We ran PBE+D3(BJ) on TaPtSe2Te2 (Pm) and found that its conventional cell volume is 139.2 Å³ and its number of atoms in the cell is 6.
When bcc Nb is calculated with PBEsol, the conventional cell volume is 34.91 Å³ and the number of atoms in the cell is 2.
We ran r²SCAN on hambergite (Be2(BO3)(OH)) and found that its conventional cell volume (64 atoms) is 524.2 Å³.
When Co2ZrSi2 (I4/mmm) is calculated with SevenNet-0 (machine-learned potential), the conventional cell volume is 135.9 Å³ and the number of formula units Z is 2.
When Cu2AuZn3 (P4/mmm) is calculated with optB88-vdW, the conventional cell volume is 81.66 Å³ and the number of formula units Z is 1.
When Ga3P2Sb (I-4m2) is calculated with LDA, the conventional cell volume (12 atoms) is 268.6 Å³.
When GaB3N2Sb2 (P3m1) is calculated with PBEsol, the conventional cell volume (8 atoms) is 107.1 Å³.
We ran r2SCAN+rVV10 on ordered GaSb0.25As0.75 (P2221) and found that its conventional cell volume (16 atoms) is 382.6 Å³.
When RbAlSb2 (Cm) is calculated with r2SCAN+rVV10, the conventional cell volume is 583.0 Å³, the number of formula units Z is 4 and the volume per atom is 36.44 Å³.
We ran PET-OMat-S (machine-learned potential) on NbCr4C5 (R-3m) and found that its conventional cell volume (hexagonal axes) is 272.9 Å³ and its number of formula units Z is 3.
We ran r²SCAN on Cu2UO2(PO4)2 (C2/m) and found that its conventional cell volume (Z = 2) is 391.8 Å³.
We ran PBEsol on HfZr2WBr12 (R-3m) and found that its conventional cell volume (hexagonal axes, Z = 3) is 1662 Å³ and its volume per atom is 34.62 Å³.
We ran MS-PBEl on TiSi5C6 (P3m1) and found that its conventional cell volume is 130.9 Å³ and its number of atoms in the cell is 12.
When CsAgBr2 (P4/nmm) is calculated with MACE-MPA-0+D3(BJ) (machine-learned potential), the conventional cell volume (Z = 2) is 286.0 Å³ and the volume per atom is 35.75 Å³.
When Ge3C (P63mc) is calculated with OFR2, the conventional cell volume (Z = 2) is 136.2 Å³.
We ran r2SCAN+rVV10 on Rb2MgU2S6 (C2/m) and found that its conventional cell volume (22 atoms) is 629.2 Å³.